Calculated properties

Formula  Space group  Functional  Result
tetragonal Ra₂Ca₂Bi₂S  I4/mmm  r2SCAN+rVV10  electron effective mass for density of states calculations 0.33 mₑ; 300 K effective density of conduction-band states N_C 4.8e+18 cm⁻³; energy offset of the second conduction band from the first 0.56 eV; hole eff. mass 0.33 mₑ; DOS effective mass m*_DOS (holes) 0.81 mₑ; effective density of states in the valence band at room temperature 1.8e+19 cm⁻³
monoclinic Na₂LiGaI₄  P2/m  r2SCAN+rVV10  electron effective mass for density of states calculations 0.83 mₑ; 300 K effective density of conduction-band states N_C 1.9e+19 cm⁻³; energy offset of the second conduction band from the first 0.28 eV; hole eff. mass 1.3 mₑ; DOS effective mass m*_DOS (holes) 3.3 mₑ; effective density of states in the valence band at room temperature 1.5e+20 cm⁻³
monoclinic NaTl₂NpS₄  P2/m  r2SCAN+rVV10  electron effective mass for density of states calculations 0.97 mₑ; 300 K effective density of conduction-band states N_C 2.4e+19 cm⁻³; splitting between the lowest CB and the next like-spin CB 0.27 eV; exchange splitting between the conduction band minima of the two spin channels 1.03 eV; hole eff. mass 0.76 mₑ; DOS effective mass m*_DOS (holes) 0.67 mₑ
triclinic Cs₂U₃O₈(TeO₃)₂  P1̄  r²SCAN  electron effective mass for density of states calculations 23 mₑ; 300 K effective density of conduction-band states N_C 2.7e+21 cm⁻³; energy offset of the second conduction band from the first 0.00 eV; hole eff. mass 7.0 mₑ; DOS effective mass m*_DOS (holes) 5.1 mₑ; effective density of states in the valence band at room temperature 2.9e+20 cm⁻³
KNa2BaFeTi3Si4O18  P1  r2SCAN+U  electron effective mass for density of states calculations 27 mₑ; 300 K effective density of conduction-band states N_C 3.6e+21 cm⁻³; splitting between the lowest CB and the next like-spin CB 0.02 eV; hole eff. mass 15 mₑ; DOS effective mass m*_DOS (holes) 11 mₑ; effective density of states in the valence band at room temperature 8.8e+20 cm⁻³
monoclinic Cs₂KTl₃Cl₆  C2/m  r2SCAN+rVV10  electron effective mass for density of states calculations 1.3 mₑ; 300 K effective density of conduction-band states N_C 3.6e+19 cm⁻³; energy offset of the second conduction band from the first 0.20 eV; hole eff. mass 2.1 mₑ; DOS effective mass m*_DOS (holes) 3.9 mₑ; effective density of states in the valence band at room temperature 1.9e+20 cm⁻³
orthorhombic Ba₂FeO₄  Pnma  r2SCAN+U  electron effective mass for density of states calculations 6.6 mₑ; 300 K effective density of conduction-band states N_C 4.2e+20 cm⁻³; splitting between the lowest CB and the next like-spin CB 0.00 eV; hole eff. mass 32 mₑ; DOS effective mass m*_DOS (holes) 19 mₑ; effective density of states in the valence band at room temperature 2.1e+21 cm⁻³
rhombohedral Ba(NH₃)₂Br₂  R3̄m  r2SCAN+rVV10  electron effective mass for density of states calculations 0.35 mₑ; 300 K effective density of conduction-band states N_C 5.2e+18 cm⁻³; energy offset of the second conduction band from the first 0.78 eV; hole eff. mass 1.6 mₑ; DOS effective mass m*_DOS (holes) 1.8 mₑ; effective density of states in the valence band at room temperature 6e+19 cm⁻³
MgTi2O4  I41/a  r2SCAN+U  electron effective mass for density of states calculations 1.4 mₑ; 300 K effective density of conduction-band states N_C 4.2e+19 cm⁻³; splitting between the lowest CB and the next like-spin CB 0.16 eV; hole eff. mass 14 mₑ; DOS effective mass m*_DOS (holes) 17 mₑ; effective density of states in the valence band at room temperature 1.7e+21 cm⁻³
CsPbNiF6  P312  r2SCAN+U  electron effective mass for density of states calculations 3.3 mₑ; 300 K effective density of conduction-band states N_C 1.5e+20 cm⁻³; splitting between the lowest CB and the next like-spin CB 3.70 eV; hole eff. mass 7.7 mₑ; DOS effective mass m*_DOS (holes) 11 mₑ; effective density of states in the valence band at room temperature 8.8e+20 cm⁻³
Rb2NaAlSb2  Ibam  r2SCAN+rVV10  electron effective mass for density of states calculations 0.97 mₑ; 300 K effective density of conduction-band states N_C 2.4e+19 cm⁻³; energy offset of the second conduction band from the first 0.90 eV; hole eff. mass 1.7 mₑ; DOS effective mass m*_DOS (holes) 3.6 mₑ; effective density of states in the valence band at room temperature 1.7e+20 cm⁻³
monoclinic Ca₂SmTaO₆  Pc  r²SCAN  electron effective mass for density of states calculations 5.2 mₑ; 300 K effective density of conduction-band states N_C 3e+20 cm⁻³; energy offset of the second conduction band from the first 0.00 eV; hole eff. mass 6.9 mₑ; DOS effective mass m*_DOS (holes) 14 mₑ; effective density of states in the valence band at room temperature 1.3e+21 cm⁻³
tetragonal CuIn₂PSe₂  I4̄m2  r2SCAN+rVV10  electron effective mass for density of states calculations 0.034 mₑ; 300 K effective density of conduction-band states N_C 1.6e+17 cm⁻³; energy offset of the second conduction band from the first 1.61 eV; hole eff. mass 0.85 mₑ; DOS effective mass m*_DOS (holes) 1.8 mₑ; effective density of states in the valence band at room temperature 5.9e+19 cm⁻³
orthorhombic NaSeF₅  Pnma  r²SCAN  electron effective mass for density of states calculations 10 mₑ; 300 K effective density of conduction-band states N_C 8e+20 cm⁻³; energy offset of the second conduction band from the first 0.00 eV; hole eff. mass 11 mₑ; DOS effective mass m*_DOS (holes) 18 mₑ; effective density of states in the valence band at room temperature 1.9e+21 cm⁻³
KNaTeCl6  P312  r2SCAN+rVV10  electron effective mass for density of states calculations 3.6 mₑ; 300 K effective density of conduction-band states N_C 1.7e+20 cm⁻³; energy offset of the second conduction band from the first 0.12 eV; hole eff. mass 6.0 mₑ; DOS effective mass m*_DOS (holes) 5.9 mₑ; effective density of states in the valence band at room temperature 3.6e+20 cm⁻³
Ho2Se3  Fddd  r2SCAN+rVV10  electron effective mass for density of states calculations 0.85 mₑ; 300 K effective density of conduction-band states N_C 2e+19 cm⁻³; energy offset of the second conduction band from the first 0.00 eV; hole eff. mass 0.80 mₑ; DOS effective mass m*_DOS (holes) 1.3 mₑ; effective density of states in the valence band at room temperature 3.6e+19 cm⁻³
trigonal KCaNdCl₆  P3̄1c  r2SCAN+rVV10  electron effective mass for density of states calculations 8.1 mₑ; 300 K effective density of conduction-band states N_C 5.8e+20 cm⁻³; energy offset of the second conduction band from the first 0.00 eV; hole eff. mass 4.2 mₑ; DOS effective mass m*_DOS (holes) 8.0 mₑ; effective density of states in the valence band at room temperature 5.7e+20 cm⁻³
Zn3GaB6PO12  R3m  r²SCAN  electron effective mass for density of states calculations 0.59 mₑ; 300 K effective density of conduction-band states N_C 1.1e+19 cm⁻³; energy offset of the second conduction band from the first 1.12 eV; hole eff. mass 3.5 mₑ; DOS effective mass m*_DOS (holes) 14 mₑ; effective density of states in the valence band at room temperature 1.3e+21 cm⁻³
monoclinic CaTi(PO₄)₂  C2/c  r²SCAN  electron effective mass for density of states calculations 11 mₑ; 300 K effective density of conduction-band states N_C 9.3e+20 cm⁻³; energy offset of the second conduction band from the first 0.00 eV; hole eff. mass 5.6 mₑ; DOS effective mass m*_DOS (holes) 8.1 mₑ; effective density of states in the valence band at room temperature 5.7e+20 cm⁻³
alpha-NaAsF₆  -  r²SCAN  electron effective mass for density of states calculations 0.96 mₑ; 300 K effective density of conduction-band states N_C 2.4e+19 cm⁻³; energy offset of the second conduction band from the first 4.62 eV; energy spacing of the two uppermost valence bands 0.00 eV
LaCrWO6  P-31c  r2SCAN+U  electron effective mass for density of states calculations 2.6 mₑ; 300 K effective density of conduction-band states N_C 1.1e+20 cm⁻³; splitting between the lowest CB and the next like-spin CB 0.08 eV; exchange splitting between the conduction band minima of the two spin channels 0.10 eV; hole eff. mass 4.8 mₑ; DOS effective mass m*_DOS (holes) 6.4 mₑ
NaCdPO4  Pnma  r²SCAN  electron effective mass for density of states calculations 0.45 mₑ; 300 K effective density of conduction-band states N_C 7.5e+18 cm⁻³; energy offset of the second conduction band from the first 1.31 eV; hole eff. mass 4.2 mₑ; DOS effective mass m*_DOS (holes) 6.7 mₑ; effective density of states in the valence band at room temperature 4.4e+20 cm⁻³
monoclinic BaErAgS₃  C2/m  r²SCAN  electron effective mass for density of states calculations 0.51 mₑ; 300 K effective density of conduction-band states N_C 9.1e+18 cm⁻³; energy offset of the second conduction band from the first 0.64 eV; hole eff. mass 0.75 mₑ; DOS effective mass m*_DOS (holes) 1.3 mₑ; effective density of states in the valence band at room temperature 3.5e+19 cm⁻³
K3Ag3Ta2S8  C2/c  r2SCAN+rVV10  electron effective mass for density of states calculations 6.1 mₑ; 300 K effective density of conduction-band states N_C 3.8e+20 cm⁻³; energy offset of the second conduction band from the first 0.00 eV; hole eff. mass 2.1 mₑ; DOS effective mass m*_DOS (holes) 3.9 mₑ; effective density of states in the valence band at room temperature 1.9e+20 cm⁻³
KNa2AuS2  Pnnm  r2SCAN+rVV10  electron effective mass for density of states calculations 1.9 mₑ; 300 K effective density of conduction-band states N_C 6.5e+19 cm⁻³; energy offset of the second conduction band from the first 0.00 eV; hole eff. mass 1.6 mₑ; DOS effective mass m*_DOS (holes) 4.2 mₑ; effective density of states in the valence band at room temperature 2.1e+20 cm⁻³
monoclinic NiGeSe₃  C2/m  r2SCAN+rVV10  electron effective mass for density of states calculations 1.1 mₑ; 300 K effective density of conduction-band states N_C 2.9e+19 cm⁻³; energy offset of the second conduction band from the first 0.13 eV; hole eff. mass 1.5 mₑ; DOS effective mass m*_DOS (holes) 1.9 mₑ; effective density of states in the valence band at room temperature 6.7e+19 cm⁻³
monoclinic Sr₄BiPI₂  P2/m  r2SCAN+rVV10  electron effective mass for density of states calculations 0.82 mₑ; 300 K effective density of conduction-band states N_C 1.9e+19 cm⁻³; energy offset of the second conduction band from the first 0.01 eV; hole eff. mass 0.80 mₑ; DOS effective mass m*_DOS (holes) 1.8 mₑ; effective density of states in the valence band at room temperature 5.9e+19 cm⁻³
Bi7Nb3O18  P1  r²SCAN  electron effective mass for density of states calculations 4.5 mₑ; 300 K effective density of conduction-band states N_C 2.4e+20 cm⁻³; energy offset of the second conduction band from the first 0.29 eV; hole eff. mass 7.6 mₑ; DOS effective mass m*_DOS (holes) 6.2 mₑ; effective density of states in the valence band at room temperature 3.9e+20 cm⁻³
triclinic Ba₂Cu₂Te₄O₁₁Br₂  P1̄  r²SCAN  electron effective mass for density of states calculations 8.4 mₑ; 300 K effective density of conduction-band states N_C 6.1e+20 cm⁻³; splitting between the lowest CB and the next like-spin CB 0.00 eV; exchange splitting between the conduction band minima of the two spin channels 0.01 eV; hole eff. mass 1.6 mₑ; DOS effective mass m*_DOS (holes) 2.6 mₑ
rhombohedral Cu₃TaTe₃Se  R3m  r2SCAN+rVV10  electron effective mass for density of states calculations 2.5 mₑ; 300 K effective density of conduction-band states N_C 9.7e+19 cm⁻³; energy offset of the second conduction band from the first 0.42 eV; hole eff. mass 0.47 mₑ; DOS effective mass m*_DOS (holes) 0.45 mₑ; effective density of states in the valence band at room temperature 7.6e+18 cm⁻³
trigonal PuCoSbH  P3m1  r²SCAN  electron effective mass for density of states calculations 11 mₑ; 300 K effective density of conduction-band states N_C 8.9e+20 cm⁻³; splitting between the lowest CB and the next like-spin CB 0.00 eV; hole eff. mass 2.3 mₑ; DOS effective mass m*_DOS (holes) 4.3 mₑ; effective density of states in the valence band at room temperature 2.2e+20 cm⁻³
monoclinic Rb₂Sc₂HfTe₆  C2/m  r2SCAN+rVV10  electron effective mass for density of states calculations 1.9 mₑ; 300 K effective density of conduction-band states N_C 6.5e+19 cm⁻³; energy offset of the second conduction band from the first 0.10 eV; hole eff. mass 0.38 mₑ; DOS effective mass m*_DOS (holes) 1.0 mₑ; effective density of states in the valence band at room temperature 2.6e+19 cm⁻³